Q: What does DFT-PBE give for Fe₂Ni in P3̄m1, no. 164?
A: The magnetic moment is 5.8 μB per formula unit.

Q: What does HSE12s give for CeAl₂Ge₂ in P3̄m1, no. 164 (remark: other calculations of this phase find no net moment)?
A: The magnetic moment is 1.27 μB per formula unit.

Q: What does DFT-r2SCAN give for NbB₂ in P6₃/mmc, no. 194?
A: The magnetic moment is 0.71 μB per formula unit.

Task: estimate the DFT-r2SCAN result for NaBaZrSbO₆ in P4₂/mmc, no. 131.
Answer: magnetic moment 0.00 μB per formula unit

Task: estimate the r²SCAN+rVV10 result for PdTl in Pm3̄m, no. 221.
Answer: magnetic moment 0.00 μB per formula unit

Task: estimate the r²SCAN+U result for AgNiPuO6 in P-31c.
Answer: magnetic moment 0.98 μB per formula unit

Q: What does DFT-r2SCAN give for PrB₂C₂ in P4/mbm, no. 127 (remark: 4f moments left out)?
A: The magnetic moment is 0.00 μB per formula unit.

Q: What does DFT (LDA) give for LiMnAs in P4/nmm, no. 129?
A: The magnetic moment is 0.00 μB per formula unit.

Q: What does DFT-r2SCAN give for LiCaNi2Ge2 in P-3m1?
A: The magnetic moment is 0.00 μB per formula unit.

Q: What does r²SCAN+U give for CaCo2O4 in I41/a?
A: The magnetic moment is 0.00 μB per formula unit.

Task: estimate the r²SCAN+rVV10 result for Cu₂SiSe₂S in Cmc2₁, no. 36.
Answer: magnetic moment 0.00 μB per formula unit

Task: estimate the DFT-r2SCAN result for Pb3ZrRu2O9 in Cmmm (remark: another spin order may be lower).
Answer: magnetic moment 4.00 μB per formula unit

Q: What does DFT-r2SCAN give for ScNbSb in I4/mmm, no. 139?
A: The magnetic moment is 0.00 μB per formula unit.

Task: estimate the DFT-PBEsol result for Zn₂CrGe₂ in Imm2, no. 44 (remark: another spin order may be lower).
Answer: magnetic moment 1.82 μB per formula unit

Task: estimate the r²SCAN+U result for HoCrO₄ in I4₁/amd, no. 141 (remark: 4f moments left out).
Answer: magnetic moment 1.00 μB per formula unit

Task: estimate the DFT-r2SCAN result for MgCd₂Ni₂O₅ in Cm, no. 8 (remark: another spin order may be lower).
Answer: magnetic moment 2.0 μB per formula unit

Task: estimate the DFT-HSE06 result for L21 MnPd₂In.
Answer: magnetic moment 4.64 μB per formula unit

Q: What does DFT-r2SCAN give for SrNi₃O₆ in Cmcm, no. 63?
A: The magnetic moment is 0.00 μB per formula unit.

Task: estimate the PBE+U result for FeVMoO₇ in R3, no. 146.
Answer: magnetic moment 0.00 μB per formula unit

Task: estimate the DFT-HSE06 result for FeNi₇ in Fm3̄m, no. 225.
Answer: magnetic moment 9.6 μB per formula unit

Task: estimate the DFT-r2SCAN result for RhAs₂ in Pa3̄, no. 205.
Answer: magnetic moment 0.00 μB per formula unit

Q: What does DFT-r2SCAN give for NaLiCu₂O₂ in Imm2, no. 44?
A: The magnetic moment is 0.00 μB per formula unit.

Task: estimate the r²SCAN+U result for CuCdPu₂O₈ in Cmmm, no. 65.
Answer: magnetic moment 0.00 μB per formula unit

Q: What does HSE06+D3 give for NaZn₂InTe₄ in I4̄2m, no. 121?
A: The magnetic moment is 0.00 μB per formula unit.

Task: estimate the r²SCAN+rVV10 result for Ca₂TeS in P6₃/mmc, no. 194.
Answer: magnetic moment 0.00 μB per formula unit

Q: What does AM05 give for MnPd₂Pt₉ in P4/mmm, no. 123 (remark: doubtful)?
A: The magnetic moment is 4.22 μB per formula unit.

Task: estimate the PBE0 result for BaCa₇F₁₆ in Fm3̄m, no. 225.
Answer: magnetic moment 0.00 μB per formula unit

Q: What does DFT-r2SCAN give for Ru₂Ir₇C in P6̄m2, no. 187?
A: The magnetic moment is 0.00 μB per formula unit.

Q: What does DFT-HSE06 give for TiTe₃O₈ in Ia3̄, no. 206?
A: The magnetic moment is 0.00 μB per formula unit.

Task: estimate the DFT-PBEsol result for BaLuFe₂O₅ in P4/mmm, no. 123 (remark: another spin order may be lower).
Answer: magnetic moment 6.84 μB per formula unit

Task: estimate the DFT-r2SCAN result for YPd₂Si in Pnma, no. 62.
Answer: magnetic moment 0.00 μB per formula unit

Q: What does r²SCAN+rVV10 give for Ag₇ZnMnIn₇Te₁₂Se₄ in P1, no. 1?
A: The magnetic moment is 0.00 μB per formula unit.